Simulation summary

[SevenNet-l3i5 (machine-learned potential)] M'-lutetium tantalate: cell volume V = 151.2 Å³, number of formula units Z = 2
[DFT-PBEsol] cupric oxide (CuO) (#131): unit cell volume (4 atoms) = 42.69 Å³
[DFT (r2SCAN)] TiCuGa (#187): volume of the conventional unit cell (Z = 1) = 43.11 Å³
[PET-OMat-S (machine-learned potential)] WCo₂ (#71): conventional cell volume = 73.66 Å³, number of atoms in the cell = 6
[SevenNet-0 (machine-learned potential)] CaMgAsO4F (C2/c): volume of the unit cell = 407.6 Å³, number of formula units Z = 4
[r2SCAN+SOC] GePb₅C₂ (#160): unit cell volume (hexagonal axes, Z = 3) = 613.5 Å³
[DFT-PBEsol] YSc₂In₂N₅ (#107): volume of the conventional unit cell = 248.8 Å³, number of atoms in the cell = 20, volume per atom = 12.44 Å³
[DFT-PBE] cuprite copper(I) oxide: volume of the unit cell (Z = 2) = 79.98 Å³, volume per atom = 13.33 Å³
[DFT-PBEsol] CdZn₃O₄ (#1): unit-cell volume = 102.9 Å³, number of formula units Z = 1
[DFT (r2SCAN)] AgCdVO₄ (#63): unit cell volume (28 atoms) = 377.7 Å³
[DFT (r2SCAN)] LiPa₈S₁₇ (#12): unit-cell volume = 1164 Å³, number of atoms in the cell = 52
[r2SCAN+U] AlVSiBO₆ (#5): unit-cell volume (Z = 4) = 355.6 Å³
[SevenNet-0+D3(BJ) (machine-learned potential)] Pb2SnTiO6 (P4/mmm): volume of the conventional unit cell = 130.7 Å³, number of formula units Z = 1, volume per atom = 13.07 Å³
[SevenNet-l3i5 (machine-learned potential)] NaMnP (#129): unit cell volume = 101.5 Å³, number of formula units Z = 2
[DFT (r2SCAN)] Ni₃Sb (#194): volume of the unit cell = 100.6 Å³, number of atoms in the cell = 8, volume per atom = 12.58 Å³
[r2SCAN+SOC] TaPtGe (#11): unit cell volume (6 atoms) = 96.92 Å³, volume per atom = 16.15 Å³
[hybrid DFT (HSE06)] CuMg₄AsS₃ (#156): unit cell volume (Z = 1) = 197.0 Å³, volume per atom = 21.89 Å³
[r2SCAN+rVV10] delafossite AgTaN₂: conventional cell volume (hexagonal axes) = 159.8 Å³, number of formula units Z = 3, volume per atom = 13.32 Å³
[DFT (r2SCAN)] L12 titanium trialuminide (#221): volume of the conventional unit cell (4 atoms) = 61.92 Å³
[DFT (LDA)] PuAl₃ (#221): unit-cell volume (4 atoms) = 72.47 Å³
[DFT (r2SCAN)] KZn₄Sb₃ (#123): unit cell volume (8 atoms) = 211.0 Å³
[DFT (r2SCAN)] Hf₅PdSb₃ (#193): unit cell volume = 369.2 Å³, number of formula units Z = 2
[r2SCAN+rVV10] CaGe₃Br₈ (#166): volume of the conventional unit cell (hexagonal axes) = 1080 Å³, number of formula units Z = 3
[DFT (r2SCAN)] HfRuIrIn (#216): unit cell volume (Z = 4) = 266.2 Å³